Simulation summary

* double perovskite Ba2InO6Sb: LAK unit cell volume (Z = 4) 583.4 Å³
* AgCo4Ti (F-43m): MACE-MPA-0 (machine-learned potential) cell volume (Z = 4) 305.8 Å³
* GaInN4SnZn (Pm): r2SCAN unit-cell volume (8 atoms) 107.8 Å³, volume per atom 13.48 Å³
* NbRh5 (Cmmm): MACE-MPA-0 (machine-learned potential) volume of the unit cell (12 atoms) 176.8 Å³, volume per atom 14.73 Å³
* Ca4CuIn (C2/c): r2SCAN volume of the conventional unit cell 736.8 Å³, number of formula units Z 4, volume per atom 30.70 Å³
* InNa2RhSe4 (P2/m): PBEsol conventional cell volume 175.7 Å³, number of formula units Z 1, volume per atom 21.97 Å³
* LaO2SSc (Amm2): r2SCAN unit cell volume 172.7 Å³, number of formula units Z 2
* CGaZr3 (Pm-3m): r2SCAN volume of the conventional unit cell 91.00 Å³, number of atoms in the cell 5, volume per atom 18.20 Å³
* AgSrTe3Y (Pnma): r2SCAN unit-cell volume 751.7 Å³, number of formula units Z 4, volume per atom 31.32 Å³
* Bi3CsIn4 (R-3c): r²SCAN+rVV10 unit cell volume (hexagonal axes, Z = 6) 1834 Å³
* PdCrO4 (I41md): PBEsol cell volume (24 atoms) 237.4 Å³, volume per atom 9.891 Å³
* C2Zr (P6/mmm): r2SCAN unit cell volume 29.48 Å³, number of formula units Z 1